At the r2SCAN meta-GGA level, Ni12TiGe3 [P4/mmm] shows an E_hull of 2 meV/atom, an E_coh of 4.81 eV/atom, a total density of states (TDOS) at EF of 0.48 per eV per atom, a band-structure Sommerfeld coefficient γ_band of 18.1 mJ/(mol K²) and a ρ of 9.06 g/cm^3.

At the r2SCAN meta-GGA level, BiZnPd6 [P4/mmm] shows an E_hull of 19 meV/atom, an E_coh of 3.84 eV/atom, a total density of states (TDOS) at EF of 0.73 per eV per atom, a band-structure Sommerfeld coefficient γ_band of 13.84 mJ/(mol K²), a ρ of 11.95 g/cm^3 and a SOC-corrected formation energy of -0.265 eV/atom.